First-principles data

Q: What does Boltzmann equation in r²SCAN+U give for Ca3Mg2FeC6O18 in #2?
A: The mean fractional linewidth ⟨Γ/ω⟩ at T = 300 K from the r2SCAN+U phonon Boltzmann equation is 2.03 %.